Sr21In8Pb7 in Fm-3m | r2SCAN | atomic volume: 38 Å3/atom